Computed values

Mn2FeSi (P4/mmm, no. 123) / DFT (r2SCAN) (remark: doubtful: it relaxed to a cell whose proportions differ from the given one's by over 8%) / formation energy per atom: -0.22 eV/atom
Ca6N3ICl2 (P-3m1) / DFT (r2SCAN) / formation energy per atom: -1.67 eV/atom
NiGaTeO6 (P-31c, no. 163) / r2SCAN+U / formation energy per atom: -1.29 eV/atom
CaAuGe (Pnma) / DFT (r2SCAN) / formation energy per atom: -0.75 eV/atom
MnP-type CoP / DFT (r2SCAN) / formation energy per atom: -0.51 eV/atom; vs observed: formation enthalpy -35 kcal/mol (298 K)
TiIr4Al5 (P4/mmm, no. 123) / hybrid DFT (HSE06) (remark: doubtful: it includes the strain energy of another functional's geometry) / formation energy per atom: -1.02 eV/atom
PdVSe5 (Cmcm, no. 63) / r2SCAN+rVV10 / formation energy per atom: -0.44 eV/atom
LaMnCuC (P4/nmm, no. 129) / DFT (r2SCAN) / formation energy per atom: -0.10 eV/atom
La6PtS5 (C2/m, no. 12) / r2SCAN+rVV10 / formation energy per atom: -2.24 eV/atom
C14H26CoO20S2 (P-1) / r2SCAN+U+rVV10 / formation energy per atom: -0.82 eV/atom
BaRh2Ga3 (Cmcm, no. 63) / DFT (r2SCAN) / formation energy per atom: -0.72 eV/atom
Ce2ZnAs4 (Cmm2) / r2SCAN+rVV10 / formation energy per atom: -1.06 eV/atom
Y12Pd6In (Im-3) / DFT (r2SCAN) / formation energy per atom: -0.66 eV/atom
Sc4Co7Si6 (Im-3m, no. 229) / DFT (r2SCAN) / formation energy per atom: -0.67 eV/atom
AlI3 (P21/c, no. 14) / MACE-MPA-0 (a learned potential that was trained on PBE), at its own relaxed structure and not DFT's / formation energy per atom: -0.68 eV/atom; vs observed: formation enthalpy -310 kJ/mol (298 K)
PtCoNi2B4 (Pm, no. 6) / PET-OMat-S (machine-learned potential) / formation energy per atom: -0.18 eV/atom